Simulation summary

When As2F2O6Ti (#164) is calculated with r2SCAN+D3(BJ), the unit cell volume is 150.6 Å³, the number of atoms in the cell is 11 and the volume per atom is 13.69 Å³. When Sc2InGaN4 (R3m) is calculated with DFT (LDA), the unit cell volume (hexagonal axes, 24 atoms) is 261.1 Å³. We ran SCAN on AgAlS2 (#160) and found that its unit cell volume (hexagonal axes) is 219.3 Å³ and its number of atoms in the cell is 12. We ran DFT-PBEsol on GeO4Si (#1) and found that its unit cell volume is 237.6 Å³ and its number of formula units Z is 3.